Calculated properties

Compound & Space group & Functional & Cell volume [Å³] & Number of atoms in the cell \\
\hline
HfIn$_{3}$Sc$_{2}$ & P4/mmm & r2SCAN+D3(BJ)-ATM & 129.5 & 6 \\